{"compound": "Au5Sr", "space_group": "No. 191", "method": "PET-OMat-S (machine-learned potential)", "lowest zone-center optical phonon frequency (negative if imaginary) [1/cm]": 37.42}
{"compound": "LuScCCl2", "space_group": "P2/m", "method": "HSE06+D3(BJ)", "calculated bandgap [eV]": 1.49}